First-principles data

With DFT-r2SCAN, we obtain for Lu4 Ni3 O9 [#12] a conventional cell volume of 364.5 Å³ and a number of atoms in the cell of 32. Calculations on C1 Tl3 Zr2 [#194] with DFT-r2SCAN yield a conventional cell volume (12 atoms) of 268.4 Å³. With DFT-PBEsol, we obtain for SrGeV2O8 [C2/m] a conventional cell volume (24 atoms) of 329.6 Å³ and a volume per atom of 13.73 Å³. With DFT-PBEsol, we obtain for Ca3 Ge6 Ni1 Pd2 Pt3 [#22] a conventional cell volume (Z = 4) of 1086 Å³. Calculations on Al3 In1 N4 [#215] with DFT-PBEsol yield a conventional cell volume of 92.66 Å³, a number of formula units Z of 1 and a volume per atom of 11.58 Å³. With r2SCAN+rVV10, we obtain for Hg3AlO2F6 [R-3m] a conventional cell volume (hexagonal axes, Z = 3) of 464.4 Å³ and a volume per atom of 12.90 Å³. Calculations on Cr1 Cu1 O2 [#12] with PET-OMat-S+D3(BJ) (machine-learned potential) yield a conventional cell volume of 89.61 Å³ and a number of atoms in the cell of 8. With DFT-r2SCAN, we obtain for sodalite-type Li₄Be₃(AsO₄)₃Cl a conventional cell volume of 556.6 Å³ and a number of formula units Z of 2. Calculations on Ge1 Si3 [#166] with DFT-PBE yield a conventional cell volume (hexagonal axes) of 507.6 Å³ and a number of formula units Z of 6. Calculations on Au2 Cu1 Sn4 [#166] with HISS yield a conventional cell volume (hexagonal axes) of 473.9 Å³ and a number of atoms in the cell of 21. With r2SCAN+rVV10, we obtain for C₁₂H₂₀CoN₁₀O₆ [#2] a conventional cell volume (Z = 1) of 451.8 Å³. Calculations on Al2 Cu1 Ni5 [#139] with PET-OMat-S (machine-learned potential) yield a conventional cell volume of 181.8 Å³ and a number of formula units Z of 2. With DFT-r2SCAN, we obtain for Al1 Cu2 In1 O4 [#164] a conventional cell volume of 94.02 Å³, a number of formula units Z of 1 and a volume per atom of 11.75 Å³. With DFT-r2SCAN, we obtain for β-Sn [#141] a conventional cell volume (4 atoms) of 110.3 Å³. With GFN1-xTB (tight binding), we obtain for Al2 As1 Ga4 P5 [#25] a conventional cell volume (Z = 1) of 266.8 Å³. Calculations on rock-salt MgS [#225] with DFT-r2SCAN yield a conventional cell volume of 140.0 Å³, a number of atoms in the cell of 8 and a volume per atom of 17.50 Å³. Calculations on AlB2-type TiB₂ [#191] with DFT-r2SCAN yield a conventional cell volume of 25.53 Å³ and a number of formula units Z of 1. Calculations on C1 Ge2 Si1 [#160] with DFT-HSE06 yield a conventional cell volume (hexagonal axes) of 385.4 Å³ and a number of atoms in the cell of 24. With DFT-r2SCAN, we obtain for MnTi2S4 [R3m] a conventional cell volume (hexagonal axes, 42 atoms) of 806.8 Å³. With r2SCAN+rVV10, we obtain for Ag3Bi2GeTe6 [C2/m] a conventional cell volume of 664.1 Å³, a number of atoms in the cell of 24 and a volume per atom of 27.67 Å³. With DFT-PBEsol, we obtain for Co5 Ta1 Zn4 [#123] a conventional cell volume (Z = 1) of 118.9 Å³. With DFT-r2SCAN, we obtain for antifluorite K₂O a conventional cell volume (12 atoms) of 257.8 Å³ and a volume per atom of 21.48 Å³. With r2SCAN+D3(BJ), we obtain for S1 Se1 Sn1 [#12] a conventional cell volume of 295.8 Å³ and a number of formula units Z of 4. With DFT-PBEsol, we obtain for Ti2 W1 [#2] a conventional cell volume (Z = 2) of 95.64 Å³.